First-principles data

Compound; Space group; Case; Functional; Result
vanadium dioxide(M); -; -; r2SCAN+U fit to orders, mean field; mean-field Curie temperature by the fit to orders 109 K
lanthanum manganite; P21/c; -; r2SCAN+U fit to orders, mean field; mean-field Curie temperature by the fit to orders 834 K
vanadium(III) oxyfluoride; Pmn21; transition: Curie; PBE+U fit to orders, mean field; mean-field Curie temperature by the fit to orders 392 K
V2F5; C2/c; -; r2SCAN+U fit to orders, mean field; mean-field Curie temperature by the fit to orders 106 K
CrTeI; I41md; transition: Curie; r2SCAN+rVV10 fit to orders, mean field; mean-field Curie temperature by the fit to orders 521 K
MnF3; C2/c; transition: Curie; r2SCAN+U fit to orders, mean field; mean-field Curie temperature by the fit to orders 216 K
CrFe3O6; R3; transition: Curie; r2SCAN+U fit to orders, mean field; mean-field Curie temperature by the fit to orders 810 K
barium nickel fluoride; R3m; transition: Curie; r2SCAN fit to orders; "mean-field Curie temperature by the fit to orders 275 K; Curie-Weiss temperature by the fit to orders -271 K; magnon bandwidth by the fit to orders 103 meV"